Computed values

CdZn3S3Se (R3m) by r²SCAN → unit cell volume (hexagonal axes, 24 atoms) 521.6 Å³
antiperovskite Ti3InC (Pm-3m) by r²SCAN → unit cell volume 75.80 Å³, number of formula units Z 1
WNbCSn (P-3m1) by r2SCAN+SOC → unit cell volume (8 atoms) 122.4 Å³
TiCoGa5 (P4/mmm) by BEEF-vdW → unit cell volume 110.1 Å³, number of formula units Z 1, volume per atom 15.73 Å³
MnAgSn (F-43m) by r²SCAN → unit cell volume 257.9 Å³, number of formula units Z 4, volume per atom 21.49 Å³
xenotime-type ErAsO4 by r²SCAN → unit cell volume (Z = 4) 306.0 Å³
CaScPd2Ga2 (P-3m1) by r²SCAN → unit cell volume 116.9 Å³, number of formula units Z 1
cubic Laves phase LaNi2 by r2SCAN+rVV10 → unit cell volume (Z = 8) 384.7 Å³
Ca2AgAuTi4O12 (P42/nmc) by r²SCAN → unit cell volume 442.8 Å³, number of atoms in the cell 40
NdNiAuSi3 (P-6m2) by GGA-PBE → unit cell volume (6 atoms) 101.7 Å³, volume per atom 16.95 Å³
MnBi2P2I2 (R-3m) by rev-vdW-DF2 → unit cell volume (hexagonal axes) 581.0 Å³, number of formula units Z 3
LiBC4N4 (P-43m) by r2SCAN+rVV10 → unit cell volume 163.0 Å³, number of atoms in the cell 10
FePtNi3 (Imm2) by EAM (force field) → unit cell volume (Z = 2) 114.5 Å³
Ba2SrWS6 (C2/m) by PET-MAD-S 1.6 (machine-learned potential) → unit cell volume 534.9 Å³, number of formula units Z 2
BaBS3 (P1) by r²SCAN → unit cell volume 257.7 Å³, number of atoms in the cell 10
HfTi3N4 (Pm-3m) by LDA → unit cell volume (8 atoms) 77.55 Å³, volume per atom 9.694 Å³